DFT results

r2SCAN+rVV10 run on SeS (P1) finished: phonon free energy Fph(50 K) = 32 meV atom⁻¹, phonon free energy Fph(100 K) = 26 meV atom⁻¹, phonon free energy Fph(298 K) = -30 meV atom⁻¹, phonon free energy Fph(600 K) = -173 meV atom⁻¹, phonon free energy Fph(1000 K) = -422 meV atom⁻¹
r2SCAN meta-GGA run on GaVNbC (P-3m1) finished: Drude plasma frequency = 3.76 eV, r.m.s. Fermi speed = 3.43 ×10⁵ m/s, ρλ = 14.2 ×10⁻¹⁶ Ω m², ħω_p,min = 2.16 eV, maximum plasma frequency = 4.34 eV, product of resistivity and electron mean free path along the most favourable axis = 11.1 ×10⁻¹⁶ Ω m²
r2SCAN with HSE06 band edges run on CoAl/AlGaAs2 (001) metal-semiconductor junction (remark: this method failed a lab check: a barrier's change between two contacts on one III–V crystal; this method failed a lab check: a barrier's change between two nitrides or other such compounds on Si or Ge) finished: electron injection barrier = 1.01 eV, hole injection barrier = 0.73 eV
r2SCAN meta-GGA run on Sr2Rb3SbO6 (C2/m) finished: electron mass 3° off the a-axis = 0.39 m_e, electron effective mass in a direction tilted 3 degrees from the perpendicular to the ab plane = 0.41 m_e, me* along b = 0.42 m_e
r2SCAN meta-GGA run on CaPdZn4 (F-43m) finished: Ca-3d N(EF) per eV per Ca atom = 0.035, Pd-4d N(EF) per eV per Pd atom = 0.036, Zn-3d N(EF) per eV per Zn atom = 0.001
r2SCAN meta-GGA run on NaInTaP3O12 (R3c) finished: volume per atom = 13.7 Å³ per atom
r2SCAN meta-GGA run on Cu2LiO2 (Pnma) finished: bulk modulus K = 101 GPa
r2SCAN meta-GGA run on PbBi6O20P4 (P-1) finished: energy separation ΔE to the next valence band = 0.03 eV
r2SCAN meta-GGA run on PdSi2 (Cmce) finished: number of electrons in occupied 4d states per Pd atom = 9.2, EF-referenced center of mass of the occupied Pd 4d partial DOS = -5.25 eV, number of electrons in occupied 3p states per Si atom = 2.6, EF-referenced center of mass of the occupied Si 3p partial DOS = -4.73 eV
r2SCAN meta-GGA run on Au2YSi (Cmcm) finished: Drude plasma frequency = 3.83 eV, r.m.s. Fermi speed = 5.50 ×10⁵ m/s, ρλ = 19.8 ×10⁻¹⁶ Ω m², ħω_p,min = 2.94 eV, maximum plasma frequency = 4.93 eV, product of resistivity and electron mean free path along the most favourable axis = 12.9 ×10⁻¹⁶ Ω m²
r2SCAN with spin–orbit coupling run on CdY6Si2S14 (P3) finished: valence-band spin splitting = 0.00 meV, spin-orbit-induced spin splitting in the conduction band = 0.00 meV
optB86b-vdW run on Cd2Nb2S7 (C2/m) finished: reciprocal of the direction-averaged inverse hole effective mass = 0.523 m_e